First-principles data

[DFT (r2SCAN)] Rh2K9O9 [No. 1]: density = 3.10 g/cm³, cohesive energy Ec = 3.47 eV atom⁻¹
[DFT (r2SCAN)] NaTcSiO6 [F-43m]: density = 4.32 g/cm³, energy relative to competing phases = 333 meV per atom, cohesive energy Ec = 5.09 eV atom⁻¹
[DFT (r2SCAN)] NbThN3 [No. 221]: density = 9.20 g/cm³, cohesive energy Ec = 6.69 eV atom⁻¹
[DFT (PBE)] AlRuZrSc [No. 216]: density = 6.03 g/cm³, cohesive energy Ec = 5.61 eV atom⁻¹, DOS at the Fermi level = 0.36 per eV per atom
[DFT (r2SCAN)] Zr2TiRu3Sb3 [I-4m2]: density = 8.14 g/cm³, cohesive energy Ec = 5.35 eV atom⁻¹, DOS at the Fermi level = 1.13 per eV per atom
[DFT (r2SCAN)] KMnBe3As3 [P4mm]: density = 3.89 g/cm³, energy relative to competing phases = 30 meV per atom, cohesive energy Ec = 3.39 eV atom⁻¹
[DFT (r2SCAN)] Ga2Mn [No. 139]: density = 7.15 g/cm³, energy relative to competing phases = 148 meV per atom, cohesive energy Ec = 3.00 eV atom⁻¹, DOS at the Fermi level = 0.33 per eV per atom
[r²SCAN+U] VO2 [No. 8]: density = 4.75 g/cm³, energy relative to competing phases = 56 meV per atom; vs observed: VO2 (P21/c): density 4.65 g/cm³ (specific gravity)
[DFT (r2SCAN)] NaPd2GaO6 [Cmcm]: density = 5.06 g/cm³, cohesive energy Ec = 4.06 eV atom⁻¹
[DFT (r2SCAN)] fluorite ThO2: density = 9.98 g/cm³, energy relative to competing phases = -367 meV per atom, cohesive energy Ec = 8.07 eV atom⁻¹; vs observed: density 10 g/cm³ (face-centered cubic, 298 K, x-ray), cohesive energy 7.95 eV per atom (cubic, atomization enthalpy at 298 K, thermochemical cycle)
[r²SCAN+rVV10] ScLiK2Br6 [No. 225]: density = 3.45 g/cm³, cohesive energy Ec = 3.57 eV atom⁻¹
[DFT (r2SCAN)] Hf2Lu4O7N2 [No. 12]: density = 10.48 g/cm³, energy relative to competing phases = 83 meV per atom, cohesive energy Ec = 7.26 eV atom⁻¹
[DFT (r2SCAN)] BiBaLi [No. 198]: density = 5.35 g/cm³, cohesive energy Ec = 2.89 eV atom⁻¹
[DFT (r2SCAN)] cubic double perovskite WMgBa2O6: density = 7.20 g/cm³, energy relative to competing phases = -54 meV per atom, cohesive energy Ec = 6.09 eV atom⁻¹
[r²SCAN+rVV10] TlLi2B2 [No. 166]: density = 5.81 g/cm³, energy relative to competing phases = 104 meV per atom, cohesive energy Ec = 3.79 eV atom⁻¹, DOS at the Fermi level = 0.22 per eV per atom
[r²SCAN+U] MnNi4O5 [No. 166]: density = 6.48 g/cm³, energy relative to competing phases = 9 meV per atom
[DFT (r2SCAN)] BaCuGe3 [I4mm]: density = 6.56 g/cm³, cohesive energy Ec = 3.88 eV atom⁻¹, DOS at the Fermi level = 0.19 per eV per atom
[DFT (r2SCAN)] BeCaF4 [No. 141]: density = 2.89 g/cm³, energy relative to competing phases = -32 meV per atom, cohesive energy Ec = 5.47 eV atom⁻¹
[r²SCAN+rVV10] Mn2MgAs2 [No. 164]: density = 4.90 g/cm³, energy relative to competing phases = -10 meV per atom, cohesive energy Ec = 3.52 eV atom⁻¹
[DFT (r2SCAN)] Cs2WO4 [Pnma]: density = 5.19 g/cm³, energy relative to competing phases = -139 meV per atom, cohesive energy Ec = 5.33 eV atom⁻¹
[DFT (r2SCAN)] PtSbS [No. 198]: density = 9.52 g/cm³, energy relative to competing phases = 29 meV per atom, cohesive energy Ec = 4.19 eV atom⁻¹, DOS at the Fermi level = 0.42 per eV per atom
[r²SCAN+rVV10] CsCl-type TlBr [No. 221]: density = 7.68 g/cm³, energy relative to competing phases = -204 meV per atom, cohesive energy Ec = 2.87 eV atom⁻¹; vs observed: density 7.56 g/cm³ (300 K), cohesive energy 111.5 kcal/mol
[r²SCAN+U] Nb2MnO6 [No. 162]: density = 5.17 g/cm³; vs observed: Nb2MnO6 (manganocolumbite, Pbcn): density 5.28 g/cm³
[DFT (r2SCAN)] SnNi4P3 [No. 31]: density = 6.91 g/cm³, cohesive energy Ec = 4.40 eV atom⁻¹, DOS at the Fermi level = 0.273 per eV per atom